Computed values

Crystal & Symmetry & System & Theory & Frequency below which heat is carried in 100 nm grains (50%) [cm-1] & Frequency below which heat is carried in 100 nm grains (90%) [cm-1] \\
\hline
ErMn2O5 & Pbam & at T = 300 K & r²SCAN+U & 78 & 289 \\
Ba2WS5 & I4mm & at T = 300 K & r²SCAN+rVV10 & 41 & 108 \\